Simulation summary

r²SCAN + spin-orbit coupling gives electron transport in YKHP₃O₁₀ (space group P1̄) a maximum power factor divided by relaxation time at 300 K of 3.0 ×10¹⁰ W/(m K² s), a maximum power factor divided by relaxation time at 600 K of 8.3 ×10¹⁰ W/(m K² s) and a maximum power factor divided by relaxation time at 900 K of 13 ×10¹⁰ W/(m K² s).
HSE06 + spin-orbit coupling gives electron transport in BiAl₂As (space group I4̄2d) a maximum power factor divided by relaxation time at 300 K of 12 ×10¹⁰ W/(m K² s), a maximum power factor divided by relaxation time at 600 K of 43 ×10¹⁰ W/(m K² s) and a maximum power factor divided by relaxation time at 900 K of 84 ×10¹⁰ W/(m K² s).